[r2SCAN meta-GGA] RhAg₄Zn₅ [#123]: reflectance (450 nm) = 56 %, reflectance (550 nm) = 70 %, reflectance (633 nm) = 80 %, reflectance (650 nm) = 81 %
[r2SCAN+rVV10] PdTa2O7 [P21212]: energy of formation = -2.3 eV/atom
[r2SCAN meta-GGA] EuNi₂P₄ [#70]: net moment = 0.0 μB/atom
[HSE06 hybrid DFT] YCu4Ga8 [C2/m], neutral C interstitial, 26-atom cell: density of states within about 0.4 eV of the Fermi level = 0.220 states/eV per atom
[r2SCAN+rVV10] montroydite (HgO) [Pnma], at 300 K: lattice thermal conductivity = 4.6 W/(m K), isotopically pure lattice thermal conductivity = 4.6 W/(m K), lattice thermal conductivity in 100 nm grains = 4.0 W/(m K), lattice thermal diffusivity = 2.1 mm²/s, isochoric heat capacity = 2.22 MJ/(m³ K), heat capacity weighted anharmonic linewidth percent of frequency = 3.9
[r2SCAN+rVV10 with HSE06 band edges] AgIn₅Se₈ [#111], Se vacancy, 4n position, fractional coordinates 0.28, 0.28, 0.88: zero phonon line (electron capture at charge +1) = 1.03 eV, relaxation energy (electron capture at charge +1) = 0.14 eV, emission peak if radiative (electron capture at charge +1) = 0.89 eV, emission width at 300 K (electron capture at charge +1) = 0.20 eV
[r2SCAN meta-GGA] Al₂O₃ [#11]: energy above hull = 93 meV/atom, cohesive energy = 6.36 eV/atom, density = 3.31 g/cm³; vs lab value: Al2O3 (R-3c): density = 3950 kg/m³, or 3.95 g/cm³ (fiber FP); Al2O3 (phase not stated): cohesive energy = 728.32 kcal/mol (0 K)
[r2SCAN+U+rVV10 shifted to the HSE06 gap] CoO₂ [#12]: refractive index at long wavelengths = 2.83, electronic permittivity = 8.02, refractive index at 589 nm = 3.17, birefringence at long wavelengths = 0.695, birefringence at 589 nm = 0.879, onset of direct absorption at 1 per μm = 2.84 eV
[r2SCAN meta-GGA] Sc₂BiSe [#141]: ratio of the second-greatest to the greatest of the three principal plasma energies = 1, share of sunlight that a flat surface absorbs = 58 %, transmittance of daylight through a film 10 nm thick = 37 %, plasmonic quality −ε1/ε2 at 633 nm = 0.00, reflectance at 633 nm = 36 %, contrast of the reflectance between polarisations at 633 nm = 1 points
[r2SCAN meta-GGA] Sr₂PtO₄ [#142] (remark: has imaginary modes; without LO-TO splitting): top optical phonon = 707 cm-1
[r2SCAN+rVV10] DyScSb [P4/nmm], (101) surface, ending in Sb over Sc: outer atoms move out from slab middle (Sb) = -0.13 Å
[r2SCAN+rVV10] C₁₃H₁₃F₃O₂ [#2]: electrons per atom (filled shells, C 2p) = 2.7, band centre from the valence band top (filled shells, C 2p) = -4.59 eV, electrons per atom (filled shells, H 1s) = 0.7, band centre from the valence band top (filled shells, H 1s) = -5.02 eV, electrons per atom (filled shells, O 2p) = 4.7, band centre from the valence band top (filled shells, O 2p) = -3.67 eV
[a dielectric-dependent hybrid + SOC] junction between β-Al₁.₂₅In₀.₂₅Ga₀.₅O₃ and β-AlGaO₃, strained to β-Al₁.₂₅In₀.₂₅Ga₀.₅O₃ (010) (remark: this method failed a lab check: barrier for holes): hole barrier from the first layer into the second = -0.117 eV
[r2SCAN meta-GGA] MgRuPtGa [#47]: absorption of a small sphere in water (400 to 700 nm) = 15 μm²/μm³, absorption of a small sphere in water (700 to 1350 nm) = 6.7 μm²/μm³
[r2SCAN+rVV10] ordered CdTe₀.₈Se₀.₂ [#82]: energy of formation = -0.5 eV/atom
[r2SCAN meta-GGA] AgGa3As2Se2 [P-4m2]: rms displacement along one axis at 0 K (Ag) = 0.056 Å, rms displacement along one axis at 0 K (Ga) = 0.044 Å, rms displacement along one axis at 0 K (As) = 0.040 Å, rms displacement along one axis at 0 K (Se) = 0.045 Å
[r2SCAN meta-GGA] ZnGaAl₂ [#123]: unscreened plasma energy of free electrons = 11.83 eV, least unscreened plasma energy over polarisations = 11.44 eV, lowest plasmon = 14.73 eV, plasmonic quality −ε1/ε2 at 633 nm = 1.2, sunlight absorbed by an opaque piece = 10 %, daylight through a 10 nm film = 7 %
[r2SCAN meta-GGA] Ti₄CoZn [#123]: energy of formation = -0.2 eV/atom
[DFT-LDA] Ti₂C [#62]: calculated band gap = 0.0 eV
[r2SCAN+rVV10] Mg(ClO₂)₂·6H₂O [#137]: energy above hull = 91 meV/atom, cohesive energy = 3.43 eV/atom, density = 1.68 g/cm³; vs lab value: Mg(ClO2)2(H2O)6 (phase not stated): density = 1.619 g/cm³
[r2SCAN meta-GGA] CaTiAs₂ [#160]: nearest neighbours (Ti–As) = 2.60 Å, nearest neighbours (Ca–As) = 2.93 Å
[MS2] NaSrP [#166] (remark: doubtful: it includes the strain energy of another functional's geometry): energy of formation = -0.8 eV/atom
[r2SCAN with HSE06 band edges] β-Mg₂P₂O₇, substitutional C impurity at the O site, on the 2c site with fractional coordinates (0, 0, 0.5): emission width at 300 K (hole capture at charge -2) = 0.83 eV
[r2SCAN meta-GGA] CrFe4Ir [F-43m]: field gradient Vzz (Cr) = 0.00 ×10²¹ V/m², field gradient Vzz (Fe) = -6.96 ×10²¹ V/m², field gradient's asymmetry (Fe) = 0.00, field gradient Vzz (Ir) = 0.00 ×10²¹ V/m²